Calculated properties

Crystal, Symmetry, Functional, Remark, Result
GaInHgTe4, Aem2, PET-OMat-S (machine-learned potential), -, cell volume V (Z = 4) 990.6 Å³; volume per atom 35.38 Å³
Ni2PdCo, Pmm2, PET-OMat-S (machine-learned potential), -, volume of the unit cell 48.41 Å³; number of atoms in the cell 4
ordered Sr0.8Ba0.2S, I4/mmm, PET-MAD-S 1.6 (machine-learned potential), -, unit-cell volume 576.4 Å³; number of atoms in the cell 20
Ni4Sr3BaSi4, I4mm, rev-vdW-DF2, -, unit cell volume 568.2 Å³; number of formula units Z 2
CaMn2Sb2, P-3m1, GGA-PBE, -, volume of the conventional unit cell (Z = 1) 128.3 Å³
SnHfSrBaO6, F-43m, r²SCAN+rVV10, -, unit-cell volume 555.6 Å³; number of formula units Z 4
Si5C, I-4m2, Tersoff (force field), doubtful: it relaxed to a cell whose proportions differ from the given one's by over 8%, unit cell volume (Z = 2) 193.5 Å³; volume per atom 16.12 Å³
BiPd2Sr, Pmmn, GGA-PBEsol, -, cell volume V 189.9 Å³; number of atoms in the cell 8
Pt6CoFe, Fm-3m, r²SCAN+rVV10, -, volume of the conventional unit cell (32 atoms) 461.6 Å³
Sc2InS, R-3m, MACE-MPA-0 (machine-learned potential), -, volume of the conventional unit cell (hexagonal axes) 252.9 Å³; number of atoms in the cell 12
ordered Cd0.75Zn0.25Se0.5Te0.5, P3m1, Stillinger-Weber (force field), -, unit cell volume (8 atoms) 233.2 Å³
Cs2Li2TiTe4, C222, r²SCAN, -, unit-cell volume 671.7 Å³; number of atoms in the cell 18